With r2SCAN, harmonic, we obtain for RbTaTeO6 (Imma, orthorhombic) a ratio of the lowest phonon gap's upper edge to its lower (1 if there is no gap) by r2SCAN of 1.1, a zero-point energy by r2SCAN of 66.6 meV per atom and a vibrational entropy at 298 K by r2SCAN of 207.9 J/(mol K). With PBEsol+DMFT, we obtain for Y3Pd2Mg (P4/mmm, tetragonal) an electronic heat capacity coefficient γ of 11.790 mJ/(mol K²). With PBEsol+DMFT, we obtain for CV2 (P-3m1, trigonal) ([0001]–[1-100] shear strain: +5.4%) an electronic heat capacity coefficient γ of 4.818 mJ/(mol K²). Experiment gives unstrained VC0.5 (alloy, orthorhombic, Pbcn) a Sommerfeld coefficient of 2.27 mJ/(mol K²). With r2SCAN+rVV10, we obtain for Eu2YbAsCl3 (P4/mmm, tetragonal) an energy above hull of 50 meV/atom, a cohesive energy of 4.30 eV/atom, a states at Fermi level of 0.14 per eV per atom, an unenhanced Sommerfeld coefficient of 2.38 mJ/(mol K²), a density of 5.54 g/cm³ and a formation energy with spin-orbit coupling of -2.280 eV/atom. Calculations on LaCu4Ag8 (I4/mmm, tetragonal) with r²SCAN yield an energy above hull of 39 meV/atom, a cohesive energy of 3.32 eV/atom, a states at Fermi level of 0.34 per eV per atom, an unenhanced Sommerfeld coefficient of 10.5 mJ/(mol K²) and a density of 9.46 g/cm³. With r2SCAN+rVV10, we obtain for AgSc2InTe4 (Cmcm, orthorhombic) an energy above hull of 112 meV/atom, a cohesive energy of 3.93 eV/atom, a states at Fermi level of 0.03 per eV per atom, an unenhanced Sommerfeld coefficient of 0.56 mJ/(mol K²), a density of 6.03 g/cm³ and a formation energy with spin-orbit coupling of -0.890 eV/atom. With r2SCAN+rVV10, we obtain for Ag2BeSnTe4 (I-42m, tetragonal) a vibrational entropy (50 K) of 72.8 J/(mol K), a vibrational entropy (100 K) of 156.8 J/(mol K), a vibrational entropy (200 K) of 270.4 J/(mol K), a vibrational entropy (298 K) of 344.0 J/(mol K), a vibrational entropy (600 K) of 479.2 J/(mol K) and a vibrational entropy (1000 K) of 580.0 J/(mol K). Calculations on amorphous Y2O3-doped HfO2 (8.1 mol% Y2O3) with r2SCAN+rVV10 (remark: a learned potential made the glass) yield a vibrational entropy at 300 K of 2.48 k_B per atom and a zero-point energy of 66.2 meV/atom. Calculations on HfTi2Rh3 (P4/mmm, tetragonal) with r²SCAN yield an energy above hull of 41 meV/atom, a cohesive energy of 6.17 eV/atom, a states at Fermi level of 0.74 per eV per atom, an unenhanced Sommerfeld coefficient of 10.44 mJ/(mol K²), a density of 10.4 g/cm³ and a formation energy with spin-orbit coupling of -0.824 eV/atom. Calculations on a (11-20)-oriented surface of TiAlN2 (R-3m, rhombohedral) (d_slab = 4.3 Å) with PBEsol+DMFT yield an electronic heat capacity coefficient γ of 8.252 mJ/(mol K²). With r²SCAN, we obtain for Mg2NiCuGa4 (Amm2, orthorhombic) an energy above hull of 2 meV/atom, a cohesive energy of 3.18 eV/atom, a states at Fermi level of 0.25 per eV per atom, an unenhanced Sommerfeld coefficient of 4.64 mJ/(mol K²) and a density of 6.01 g/cm³. Calculations on FrFe2Cl8 (C2/m, monoclinic) with r2SCAN+U+rVV10 yield an energy above hull of 107 meV/atom, a states at Fermi level of 0.15 per eV per atom, an unenhanced Sommerfeld coefficient of 3.7 mJ/(mol K²), a density of 3.03 g/cm³ and a formation energy with spin-orbit coupling of -1.115 eV/atom. With r²SCAN, we obtain for Zn3GaAlSe6 (R3, rhombohedral) an isochoric heat capacity (50 K) of 89 J/(mol K), an isochoric heat capacity (100 K) of 174 J/(mol K), an isochoric heat capacity (200 K) of 239 J/(mol K), an isochoric heat capacity (298 K) of 256 J/(mol K), an isochoric heat capacity (600 K) of 270 J/(mol K) and an isochoric heat capacity (1000 K) of 273 J/(mol K). Calculations on RhIr2Ga3 (P4/mmm, tetragonal) with r²SCAN yield an energy above hull of 5 meV/atom, a cohesive energy of 5.23 eV/atom, a states at Fermi level of 0.27 per eV per atom, an unenhanced Sommerfeld coefficient of 3.78 mJ/(mol K²), a density of 14.02 g/cm³ and a formation energy with spin-orbit coupling of -0.514 eV/atom. Calculations on CuAlP2S6 (R3, rhombohedral) with r2SCAN+rVV10 yield an isochoric heat capacity (50 K) of 43 J/(mol K), an isochoric heat capacity (100 K) of 105 J/(mol K), an isochoric heat capacity (200 K) of 178 J/(mol K), an isochoric heat capacity (298 K) of 209 J/(mol K), an isochoric heat capacity (600 K) of 238 J/(mol K) and an isochoric heat capacity (1000 K) of 245 J/(mol K). Calculations on ScHfNiIr (F-43m, cubic) with r²SCAN yield an energy above hull of 24 meV/atom, a cohesive energy of 6.33 eV/atom, a states at Fermi level of 0.65 per eV per atom, an unenhanced Sommerfeld coefficient of 6.16 mJ/(mol K²), a density of 11.95 g/cm³ and a formation energy with spin-orbit coupling of -0.792 eV/atom. Calculations on DyTm3O6 (Ia-3, cubic) with r2SCAN, harmonic, at constant volume yield a harmonic heat capacity at 298 K by r2SCAN of 201 J/(mol K). With r2SCAN+rVV10, we obtain for ordered In0.25Ga0.75Se (P6_3mc, hexagonal) a vibrational entropy (50 K) of 11.2 J/(mol K), a vibrational entropy (100 K) of 28.6 J/(mol K), a vibrational entropy (200 K) of 56.0 J/(mol K), a vibrational entropy (298 K) of 74.2 J/(mol K), a vibrational entropy (600 K) of 108.2 J/(mol K) and a vibrational entropy (1000 K) of 133.4 J/(mol K). Calculations on Sc2Pt3In5 (Cmc2_1, orthorhombic) with r²SCAN yield an energy above hull of 72 meV/atom, a cohesive energy of 4.45 eV/atom, a states at Fermi level of 0.52 per eV per atom, an unenhanced Sommerfeld coefficient of 12.3 mJ/(mol K²), a density of 10.12 g/cm³ and a formation energy with spin-orbit coupling of -0.727 eV/atom. With r2SCAN+rVV10, quasi-harmonic to first order, at constant pressure, with the electrons' part, if any, we obtain for CsDyZnTe3 (Cmcm, orthorhombic) a heat capacity at constant pressure at 300 K by r2SCAN of 149.4 J/(mol K). With r²SCAN, we obtain for Sc3RhPt2 (Cmmm, orthorhombic) an energy above hull of 18 meV/atom, a cohesive energy of 6.03 eV/atom, a states at Fermi level of 0.58 per eV per atom, an unenhanced Sommerfeld coefficient of 8.16 mJ/(mol K²), a density of 10.02 g/cm³ and a formation energy with spin-orbit coupling of -1.203 eV/atom. Calculations on CuCr2PuO8 (Cmmm) with r2SCAN+U yield an energy above hull of 99 meV/atom, a states at Fermi level of 0.38 per eV per atom, an unenhanced Sommerfeld coefficient of 10.8 mJ/(mol K²), a density of 6.88 g/cm³ and a formation energy with spin-orbit coupling of -2.062 eV/atom. With r2SCAN+U, we obtain for Sr2CuRuO6 (I4/m, tetragonal) an energy above hull of 15 meV/atom, a states at Fermi level of 0.47 per eV per atom, an unenhanced Sommerfeld coefficient of 11.2 mJ/(mol K²) and a density of 5.96 g/cm³. Calculations on amorphous Se59As36Ge5 with r2SCAN+rVV10 (remark: a learned potential made the glass) yield a vibrational entropy at 300 K of 4.97 k_B per atom and a zero-point energy of 26.8 meV/atom.